Computed values

Within HISS, FeCo4ZnGa2 (P4/mmm, #123) is found to have a near-Fermi-level density of states (DOS, window half-width ≈ 0.4 eV) of 0.338 states/eV per atom, a spin polarization near the Fermi level of -39.55 % and a maximum spin magnetic moment on a single atom of 3.113 μ_B.